Simulation summary

DFT-HSE06 run on orthorhombic SrMgSi (Pnma, No. 62), -1% uniaxial strain along [100] finished: computed E_gap = 0.3 eV